Computed values

According to r2SCAN, ilmenite-type CuVO3 in R-3 has a pressure coefficient of the highest-frequency mode of 1.6 cm-1/GPa, a Grüneisen parameter of the highest-frequency mode of 0.37, a smallest Gruneisen parameter of phonon modes at 50 cm-1 and above of 0.37 and a bulk modulus B of 164 GPa. According to WC, AgIn4 in I4/mmm has a Hill shear modulus of 5.33 GPa, a Young's modulus (Voigt–Reuss–Hill average) of 15.45 GPa, a second-order elastic constant C11 of 61.22 GPa, a second-order elastic constant C12 of 43.66 GPa, a second-order elastic constant C13 of 46.07 GPa and a second-order elastic constant C33 of 55.27 GPa. At the r²SCAN, from the Fermi surface level, Pt2Au4Ga in P4/mmm shows an average plasma frequency ωp of 7.64 eV. At the r2SCAN level, Ru₂Th in Fd-3m shows a pressure coefficient of the highest-frequency mode of 4.1 cm-1/GPa, a Grüneisen parameter of the highest-frequency mode of 3.01, a smallest Gruneisen parameter of phonon modes at 50 cm-1 and above of 1.3 and a bulk modulus B of 177 GPa.